DFT results

At the r²SCAN level, Ti5B6 [Cmmm, no. 65] shows a heat capacity at constant volume (50 K) of 4 J/(mol K), a heat capacity at constant volume (100 K) of 42 J/(mol K), a heat capacity at constant volume (200 K) of 129 J/(mol K), a heat capacity at constant volume (298 K) of 184 J/(mol K), a heat capacity at constant volume (600 K) of 245 J/(mol K) and a heat capacity at constant volume (1000 K) of 263 J/(mol K).

At the r2SCAN+U level, MgIn2VF6 [Fm-3m, no. 225] shows a heat capacity at constant volume (50 K) of 74 J/(mol K), a heat capacity at constant volume (100 K) of 139 J/(mol K), a heat capacity at constant volume (200 K) of 201 J/(mol K), a heat capacity at constant volume (298 K) of 224 J/(mol K), a heat capacity at constant volume (600 K) of 243 J/(mol K) and a heat capacity at constant volume (1000 K) of 247 J/(mol K).

At the r²SCAN level, Ba2CdB6O12 [R-3, no. 148] shows a heat capacity at constant volume (50 K) of 74 J/(mol K), a heat capacity at constant volume (100 K) of 158 J/(mol K), a heat capacity at constant volume (200 K) of 252 J/(mol K), a heat capacity at constant volume (298 K) of 315 J/(mol K), a heat capacity at constant volume (600 K) of 428 J/(mol K) and a heat capacity at constant volume (1000 K) of 483 J/(mol K).

At the r2SCAN+rVV10 level, AgZnGaSe3 [Cm, no. 8] shows a heat capacity at constant volume (50 K) of 57.0 J/(mol K), a heat capacity at constant volume (100 K) of 103.2 J/(mol K), a heat capacity at constant volume (200 K) of 134.4 J/(mol K), a heat capacity at constant volume (298 K) of 142.2 J/(mol K), a heat capacity at constant volume (600 K) of 147.6 J/(mol K) and a heat capacity at constant volume (1000 K) of 148.8 J/(mol K).

According to r²SCAN, G-phase Ti6Co16Si7 has a heat capacity at constant volume (50 K) of 72 J/(mol K), a heat capacity at constant volume (100 K) of 296 J/(mol K), a heat capacity at constant volume (200 K) of 545 J/(mol K), a heat capacity at constant volume (298 K) of 629 J/(mol K), a heat capacity at constant volume (600 K) of 699 J/(mol K) and a heat capacity at constant volume (1000 K) of 713 J/(mol K).

At the r2SCAN+U level, CaMnP4O12 [C2/c] shows a heat capacity at constant volume (50 K) of 50 J/(mol K), a heat capacity at constant volume (100 K) of 121 J/(mol K), a heat capacity at constant volume (200 K) of 223 J/(mol K), a heat capacity at constant volume (298 K) of 286 J/(mol K), a heat capacity at constant volume (600 K) of 382 J/(mol K) and a heat capacity at constant volume (1000 K) of 421 J/(mol K).

According to r²SCAN, MgPtTeO6 [P-31c, no. 163] has a heat capacity at constant volume (50 K) of 17.1 J/(mol K), a heat capacity at constant volume (100 K) of 53.1 J/(mol K), a heat capacity at constant volume (200 K) of 118.8 J/(mol K), a heat capacity at constant volume (298 K) of 159.3 J/(mol K), a heat capacity at constant volume (600 K) of 204.3 J/(mol K) and a heat capacity at constant volume (1000 K) of 216.9 J/(mol K).

At the r²SCAN level, CaIrO3-type magnesium metagermanate (MgGeO3) shows a heat capacity at constant volume (50 K) of 8.0 J/(mol K), a heat capacity at constant volume (100 K) of 27.0 J/(mol K), a heat capacity at constant volume (200 K) of 66.5 J/(mol K), a heat capacity at constant volume (298 K) of 89.5 J/(mol K), a heat capacity at constant volume (600 K) of 114.0 J/(mol K) and a heat capacity at constant volume (1000 K) of 120.5 J/(mol K).

According to r²SCAN, Sr2RhRuO6 [R-3, no. 148] has a heat capacity at constant volume (50 K) of 35 J/(mol K), a heat capacity at constant volume (100 K) of 95 J/(mol K), a heat capacity at constant volume (200 K) of 168 J/(mol K), a heat capacity at constant volume (298 K) of 202 J/(mol K), a heat capacity at constant volume (600 K) of 235 J/(mol K) and a heat capacity at constant volume (1000 K) of 244 J/(mol K).

According to r2SCAN+rVV10, K2PtCl4 [P4/mmm] has a heat capacity at constant volume (50 K) of 65.8 J/(mol K), a heat capacity at constant volume (100 K) of 117.6 J/(mol K), a heat capacity at constant volume (200 K) of 154.0 J/(mol K), a heat capacity at constant volume (298 K) of 164.5 J/(mol K), a heat capacity at constant volume (600 K) of 172.2 J/(mol K) and a heat capacity at constant volume (1000 K) of 173.6 J/(mol K). Experimentally, it has a heat capacity of 180.2 J/(mol K) (298 K).

According to r²SCAN, YRu2Si2 [I4/mmm, no. 139] has a heat capacity at constant volume (50 K) of 21.5 J/(mol K), a heat capacity at constant volume (100 K) of 57.5 J/(mol K), a heat capacity at constant volume (200 K) of 95.5 J/(mol K), a heat capacity at constant volume (298 K) of 109.5 J/(mol K), a heat capacity at constant volume (600 K) of 120.5 J/(mol K) and a heat capacity at constant volume (1000 K) of 123.0 J/(mol K).

According to r²SCAN, CuZn2F8 [C2/m, no. 12] has a heat capacity at constant volume (50 K) of 41 J/(mol K), a heat capacity at constant volume (100 K) of 111 J/(mol K), a heat capacity at constant volume (200 K) of 197 J/(mol K), a heat capacity at constant volume (298 K) of 233 J/(mol K), a heat capacity at constant volume (600 K) of 263 J/(mol K) and a heat capacity at constant volume (1000 K) of 271 J/(mol K).

According to r²SCAN, CsHIF7 [P-1] has a heat capacity at constant volume (50 K) of 77 J/(mol K), a heat capacity at constant volume (100 K) of 123 J/(mol K), a heat capacity at constant volume (200 K) of 173 J/(mol K), a heat capacity at constant volume (298 K) of 197 J/(mol K), a heat capacity at constant volume (600 K) of 226 J/(mol K) and a heat capacity at constant volume (1000 K) of 238 J/(mol K).

According to r²SCAN, CsTl(SO4)2 [P-3] has a heat capacity at constant volume (50 K) of 72 J/(mol K), a heat capacity at constant volume (100 K) of 116 J/(mol K), a heat capacity at constant volume (200 K) of 168 J/(mol K), a heat capacity at constant volume (298 K) of 204 J/(mol K), a heat capacity at constant volume (600 K) of 260 J/(mol K) and a heat capacity at constant volume (1000 K) of 283 J/(mol K).

At the r²SCAN level, BiScS3 [R3c, no. 161] shows a heat capacity at constant volume (50 K) of 34.5 J/(mol K), a heat capacity at constant volume (100 K) of 73.5 J/(mol K), a heat capacity at constant volume (200 K) of 106.0 J/(mol K), a heat capacity at constant volume (298 K) of 115.5 J/(mol K), a heat capacity at constant volume (600 K) of 122.5 J/(mol K) and a heat capacity at constant volume (1000 K) of 124.0 J/(mol K).

At the r²SCAN level, RuIrO4 [Cmmm, no. 65] shows a heat capacity at constant volume (50 K) of 8.4 J/(mol K), a heat capacity at constant volume (100 K) of 31.8 J/(mol K), a heat capacity at constant volume (200 K) of 75.0 J/(mol K), a heat capacity at constant volume (298 K) of 103.2 J/(mol K), a heat capacity at constant volume (600 K) of 134.4 J/(mol K) and a heat capacity at constant volume (1000 K) of 144.0 J/(mol K).

At the r²SCAN level, scandium(III) sulfide (Sc2S3) [Fddd, no. 70] shows a heat capacity at constant volume (50 K) of 17.0 J/(mol K), a heat capacity at constant volume (100 K) of 57.0 J/(mol K), a heat capacity at constant volume (200 K) of 98.5 J/(mol K), a heat capacity at constant volume (298 K) of 111.5 J/(mol K), a heat capacity at constant volume (600 K) of 121.5 J/(mol K) and a heat capacity at constant volume (1000 K) of 123.5 J/(mol K).

According to r2SCAN+U, SrFe2(SO3)4 [P2/m, no. 10] has a heat capacity at constant volume (50 K) of 57 J/(mol K), a heat capacity at constant volume (100 K) of 150 J/(mol K), a heat capacity at constant volume (200 K) of 268 J/(mol K), a heat capacity at constant volume (298 K) of 334 J/(mol K), a heat capacity at constant volume (600 K) of 424 J/(mol K) and a heat capacity at constant volume (1000 K) of 454 J/(mol K).

According to r²SCAN, cesium monofluorophosphate (Cs2PO3F) [Pnma, no. 62] has a heat capacity at constant volume (50 K) of 66.5 J/(mol K), a heat capacity at constant volume (100 K) of 92.4 J/(mol K), a heat capacity at constant volume (200 K) of 117.6 J/(mol K), a heat capacity at constant volume (298 K) of 133.7 J/(mol K), a heat capacity at constant volume (600 K) of 158.2 J/(mol K) and a heat capacity at constant volume (1000 K) of 168.0 J/(mol K).

At the r2SCAN+U level, CoPtIrO6 [P-31c, no. 163] shows a heat capacity at constant volume (50 K) of 24.3 J/(mol K), a heat capacity at constant volume (100 K) of 64.8 J/(mol K), a heat capacity at constant volume (200 K) of 127.8 J/(mol K), a heat capacity at constant volume (298 K) of 166.5 J/(mol K), a heat capacity at constant volume (600 K) of 206.1 J/(mol K) and a heat capacity at constant volume (1000 K) of 217.8 J/(mol K).

According to r2SCAN+U, Co(BF4)F [C2/c, no. 15] has a heat capacity at constant volume (50 K) of 31.5 J/(mol K), a heat capacity at constant volume (100 K) of 64.4 J/(mol K), a heat capacity at constant volume (200 K) of 103.6 J/(mol K), a heat capacity at constant volume (298 K) of 126.0 J/(mol K), a heat capacity at constant volume (600 K) of 156.1 J/(mol K) and a heat capacity at constant volume (1000 K) of 167.3 J/(mol K).

According to r²SCAN, BaPtGe3 [I4mm, no. 107] has a heat capacity at constant volume (50 K) of 50.5 J/(mol K), a heat capacity at constant volume (100 K) of 94.0 J/(mol K), a heat capacity at constant volume (200 K) of 115.5 J/(mol K), a heat capacity at constant volume (298 K) of 120.5 J/(mol K), a heat capacity at constant volume (600 K) of 123.5 J/(mol K) and a heat capacity at constant volume (1000 K) of 124.5 J/(mol K).

At the r2SCAN+rVV10 level, BaN [C2/m, no. 12] shows a heat capacity at constant volume (50 K) of 16.6 J/(mol K), a heat capacity at constant volume (100 K) of 30.2 J/(mol K), a heat capacity at constant volume (200 K) of 41.2 J/(mol K), a heat capacity at constant volume (298 K) of 44.6 J/(mol K), a heat capacity at constant volume (600 K) of 47.8 J/(mol K) and a heat capacity at constant volume (1000 K) of 49.0 J/(mol K).

At the r²SCAN level, RbCO2N5 [Cc, no. 9] shows a heat capacity at constant volume (50 K) of 51.3 J/(mol K), a heat capacity at constant volume (100 K) of 78.3 J/(mol K), a heat capacity at constant volume (200 K) of 103.5 J/(mol K), a heat capacity at constant volume (298 K) of 126.0 J/(mol K), a heat capacity at constant volume (600 K) of 176.4 J/(mol K) and a heat capacity at constant volume (1000 K) of 202.5 J/(mol K).